Simulation summary

compound & space group & theory & infrared intensity I$_{IR}$ of the strongest IR-active phonon [km/mol] & total infrared absorption intensity [km/mol] & wavenumber of the highest-lying longitudinal polar phonon [cm⁻¹] \\
\hline
Ti$_2$Pr$_2$O$_5$S$_2$ & I4/mmm & r²SCAN & 5881 & 20420 & 1027 \\